Calculated properties

Formula, Space group, Functional, Result
MgGeN2, No. 187, PBE, unit-cell volume 45.35 Å³; number of atoms in the cell 4
MgSc2Se4, No. 121, PBEsol, unit-cell volume (14 atoms) 396.7 Å³; volume per atom 28.33 Å³